Calculations on Ti₆ZnSe₂ (space group No. 189) with DFT (r2SCAN) yield a real relative permittivity (n² − k²) at 633 nm of -4.9 and an imaginary dielectric function ε2(633 nm) of 22. With DFT (r2SCAN), we obtain for GeNb₂O₆ (space group No. 146) a B0 of 65 GPa. With DFT (r2SCAN), we obtain for ScZr5Al3 (space group P63/mcm) (remark: metallic, and in good metals electrons carry most of the heat) a B/G ratio of 1.74, a longitudinal acoustic velocity of 5.86 km s⁻¹, a transverse sound velocity of 3.34 km s⁻¹, an average sound speed v_avg of 3.72 km s⁻¹, a Debye temperature (ΘD) of 403 K and a κL,min of 0.93 W/m-K. With DFT (r2SCAN), we obtain for TbInO3 (space group P63cm) (at 600 K) a third-order force as a percentage of the second-order force for classical thermal displacements of 24, a four-phonon share of heat-carrying phonon scattering in per cent of 7 and a Wigner coherence term as a percentage of total κL of 10. With DFT (r2SCAN), we obtain for Sc₂RuGa₂ (space group No. 12) a Drude plasma energy ħΩ_p of 2.88 eV, an RMS Fermi velocity of 3.85 ×10⁵ m/s, a ρ·λ of 26.5 ×10⁻¹⁶ Ω m², a minimum plasma energy ħω_p of 1.40 eV, a maximum plasma energy ħω_p of 4.45 eV and a ρ × λ (best axis) of 12.6 ×10⁻¹⁶ Ω m². With r²SCAN+rVV10, we obtain for Mg2ZnSeS2 (space group Cmc21) a calculated density of 3.16 g/cm^3, a signed distance to the hull of all other phases (positive above) of 55 meV/atom and a cohesive energy Ec of 3.72 eV per atom. Calculations on a lithium-for-cadmium substitution in ordered Mg₀.₈Cd₀.₂S (space group No. 119) (under the most favorable growth conditions for the defect) with r²SCAN with HSE06 band edges yield a formation energy with the Fermi level at midgap of 0.27 eV. With DFT (r2SCAN), we obtain for Mn₄Rh₅Zn (space group No. 123) a shear modulus G of 86.8 GPa, a modulus of elasticity of 225 GPa, a Poisson's ratio (μ) of 0.30, a calculated density of 9.67 g/cm^3, a bulk modulus of 184 GPa and a universal anisotropy index (5G_V/GR + KV/KR − 6) of 0.33.